First-principles data

monoclinic Cu$_{2}$PtAg (P2/c, monoclinic), +1% (001) biaxial strain | PET-MAD-S 1.6 (machine-learned potential) | energy difference ΔE with respect to the unstrained lattice 2.289 meV atom⁻¹ | average in-plane stress (σ$_{xx}$ + σ$_{yy}$)/2 (tensile > 0) 2.492 GPa
monoclinic TlKRb$_{2}$I$_{4}$ (P2/m, monoclinic), [100] axis strained uniaxially by +1.2% | PBEsol | energy difference ΔE with respect to the unstrained lattice 0.202 meV atom⁻¹ | σ$_{uniaxial}$ (tensile > 0) 0.121 GPa
tetragonal germanium(IV) oxide, [001] axis strained uniaxially by +2% | r2SCAN | energy difference ΔE with respect to the unstrained lattice 4.823 meV atom⁻¹ | σ$_{uniaxial}$ (tensile > 0) 8.647 GPa
Co4Ni (Immm), +2.4% biaxial strain in the (100) plane, other dimensions held | MEAM (force field) | energy difference ΔE with respect to the unstrained lattice 17.05 meV atom⁻¹ | average in-plane stress (σ$_{xx}$ + σ$_{yy}$)/2 (tensile > 0) 9.731 GPa
orthorhombic LuTaO$_{4}$ (lutetium orthotantalate) (Cmc2$_{1}$, orthorhombic), uniaxial [001] strain of +3%, laterally clamped | PET-MAD-S 1.6+D3(BJ) (machine-learned potential) | energy difference ΔE with respect to the unstrained lattice 8.420 meV atom⁻¹ | σ$_{uniaxial}$ (tensile > 0) 6.954 GPa
perovskite yttrium orthochromite, [100] axis strained uniaxially by -0.8% | PET-OMat-S (machine-learned potential) (remark: not the ground state) | energy difference ΔE with respect to the unstrained lattice 0.528 meV atom⁻¹ | σ$_{uniaxial}$ (tensile > 0) -1.901 GPa
tetragonal zircon BiVO4 (I41/amd), +0.75% biaxial strain in the (001) plane | r2SCAN | energy difference ΔE with respect to the unstrained lattice 0.949 meV atom⁻¹ | average in-plane stress (σ$_{xx}$ + σ$_{yy}$)/2 (tensile > 0) 1.390 GPa
tetragonal Al$_{4}$NSb$_{3}$ (I$\bar{4}$2m, tetragonal), [110] axis strained uniaxially by +1.5% | r2SCAN+SOC | energy difference ΔE with respect to the unstrained lattice 1.698 meV atom⁻¹ | σ$_{uniaxial}$ (tensile > 0) 1.564 GPa
15R-ZnS (R3m), +1.5% biaxial strain in the (0001) plane | PET-MAD-S 1.6 (machine-learned potential) | energy difference ΔE with respect to the unstrained lattice 4.196 meV atom⁻¹ | average in-plane stress (σ$_{xx}$ + σ$_{yy}$)/2 (tensile > 0) 2.228 GPa
monoclinic Nb$_{2}$FeS$_{6}$ (Cm, monoclinic), [010] axis strained uniaxially by -1.6% | rVV10 | energy difference ΔE with respect to the unstrained lattice 2.071 meV atom⁻¹ | σ$_{uniaxial}$ (tensile > 0) -2.233 GPa
tetragonal Al$_{3}$Ni$_{4}$MgCa$_{2}$ (P$\bar{4}$m2, tetragonal), [001] axis strained uniaxially by +0.8% | PET-OMAD-S (machine-learned potential) | energy difference ΔE with respect to the unstrained lattice 0.136 meV atom⁻¹ | σ$_{uniaxial}$ (tensile > 0) 0.321 GPa
rhombohedral GeSb$_{2}$Se$_{4}$ (R$\bar{3}$m, rhombohedral), [0001] axis strained uniaxially by -1.5% | rVV10 | energy difference ΔE with respect to the unstrained lattice 0.781 meV atom⁻¹ | σ$_{uniaxial}$ (tensile > 0) -0.642 GPa
antiperovskite SnBa$_{3}$O (Pm$\bar{3}$m, cubic), -1.5% (001) biaxial strain | SCAN+rVV10 | energy difference ΔE with respect to the unstrained lattice 4.223 meV atom⁻¹ | average in-plane stress (σ$_{xx}$ + σ$_{yy}$)/2 (tensile > 0) -1.380 GPa
triclinic C$_{14}$H$_{4}$S$_{12}$ (P$\bar{1}$, triclinic), -1.2% (010) biaxial strain | r2SCAN+D3(BJ)-ATM | energy difference ΔE with respect to the unstrained lattice 0.498 meV atom⁻¹ | average in-plane stress (σ$_{xx}$ + σ$_{yy}$)/2 (tensile > 0) -0.272 GPa
trigonal SnHfS$_{4}$ (P$\bar{3}$m1, trigonal), +0.5% (0001) biaxial strain | vdW-DF-cx | energy difference ΔE with respect to the unstrained lattice 0.554 meV atom⁻¹ | average in-plane stress (σ$_{xx}$ + σ$_{yy}$)/2 (tensile > 0) 0.798 GPa
trigonal Hf$_{2}$YN$_{3}$ (P$\bar{3}$m1, trigonal), [0001] axis strained uniaxially by -2% | SevenNet-0 (machine-learned potential) | energy difference ΔE with respect to the unstrained lattice 3.393 meV atom⁻¹ | σ$_{uniaxial}$ (tensile > 0) -4.248 GPa
laitakarite (Bi$_{4}$Se$_{3}$), +1% (0001) biaxial strain | r2SCAN+D3(BJ) | energy difference ΔE with respect to the unstrained lattice 1.380 meV atom⁻¹ | average in-plane stress (σ$_{xx}$ + σ$_{yy}$)/2 (tensile > 0) 0.714 GPa
trigonal GaIn$_{5}$P$_{3}$Sb$_{3}$ (P3m1, trigonal), [0001] axis strained uniaxially by -1.2% | PBEsol | energy difference ΔE with respect to the unstrained lattice 1.170 meV atom⁻¹ | σ$_{uniaxial}$ (tensile > 0) -1.073 GPa
RuZn7 (Fm-3m), +2% uniaxial strain along [001], other dimensions held | r2SCAN (remark: doubtful) | energy difference ΔE with respect to the unstrained lattice 2.918 meV atom⁻¹
orthorhombic perovskite lanthanum gallium oxide, -0.75% (001) biaxial strain | PBEsol | energy difference ΔE with respect to the unstrained lattice 1.062 meV atom⁻¹ | average in-plane stress (σ$_{xx}$ + σ$_{yy}$)/2 (tensile > 0) -1.960 GPa
monoclinic ordered Cd$_{0.25}$Hg$_{0.5}$Zn$_{0.25}$S (Cm, monoclinic), [100] axis strained uniaxially by -0.5% | LDA | energy difference ΔE with respect to the unstrained lattice 0.131 meV atom⁻¹ | σ$_{uniaxial}$ (tensile > 0) -0.355 GPa
tetragonal Sr$_{2}$Ca$_{2}$SbBiO (I4mm, tetragonal), uniaxial [001] strain of +2%, laterally clamped | BLYP | energy difference ΔE with respect to the unstrained lattice 1.968 meV atom⁻¹ | σ$_{uniaxial}$ (tensile > 0) 1.068 GPa
monoclinic SnCuAgTe$_{3}$ (P2$_{1}$/m, monoclinic), [100] axis strained uniaxially by +0.8% | SevenNet-l3i5 (machine-learned potential) | energy difference ΔE with respect to the unstrained lattice 0.208 meV atom⁻¹ | σ$_{uniaxial}$ (tensile > 0) 0.309 GPa
trigonal TlNO$_{2}$ (thallous nitrite) (P3$_{1}$21, trigonal), +2.4% biaxial strain in (0001), no Poisson relaxation | PBEsol | energy difference ΔE with respect to the unstrained lattice 2.081 meV atom⁻¹ | average in-plane stress (σ$_{xx}$ + σ$_{yy}$)/2 (tensile > 0) 1.244 GPa